DFT results

anatase-type ZrO2 by mTASK => calculated E_gap 5.44 eV [experiment: ZrO2 (phase not stated): band gap = 5.6 eV (nominal reported gap)]
ZnSiAsP (space group Cc), point defect O(P), defect formation energy minimized over growth conditions by r2SCAN with HSE06 band edges => E_form at the VBM (q = +1) 1.34 eV, E_form at the VBM (q = 0) 2.74 eV, E_form at the VBM (q = -1) 3.67 eV
Ti2ZnGa3 (space group Cmmm), -1.5% uniaxial strain parallel to [100] by HSE06 hybrid DFT => volume per atom 15.2 Å³/atom
Co2P3O10 (01-1) surface (space group P-1), top layer O, then Co2O3 by r2SCAN+U => calculated surface electronic gap 0.51 eV
Ba2YCr2F11 (space group P32) by r2SCAN+U => net spin moment 0.50 μB/atom
C11H16N3O8P (space group P-1) by HSE06 hybrid DFT => calculated E_gap 2.97 eV
HgAl2Po4 (space group I-4) by r2SCAN+rVV10 => effective mass of holes in the a–b plane 0.42 m₀, effective hole mass along the crystallographic c axis 0.51 m₀
Fm-3m Ar(110) on Cc Cu2SnS3(010) by r2SCAN+rVV10 with HSE06 band edges => valence band offset (film relative to the substrate) -5.58 eV, conduction band offset (film relative to the substrate) 4.23 eV